DFT results

compound, space group, case, theory, remark, acceptor ionisation energy (EA − EV) [eV], depth of the defect's deepest level from the nearer band edge [eV]
Al2SiTe, I-42d, Co on Al's site, "r2SCAN, against HSE06's band edges", -, 0.75, 0.75
CdHgSeS, R3m, F at an interstitial site (F_i), a hydrogen-like model (on r2SCAN's band mass), a hydrogen-like estimate, 0.03, 0.03
ordered Mg0.2Hg0.8Se, I-4m2, F at an interstitial site (F_i), a hydrogen-like model (on r2SCAN+rVV10's band mass), a hydrogen-like estimate, 0.02, 0.02
Tm2BaO4, Cmcm, Sr dopant on a Tm site (Sr_Tm), "r2SCAN, against HSE06's band edges", 4f levels left out, 0.98, 0.98
IrScS3, R-3, Mg dopant on a Sc site (Mg_Sc), a hydrogen-like model (on r2SCAN's band mass), a hydrogen-like estimate, 0.03, 0.03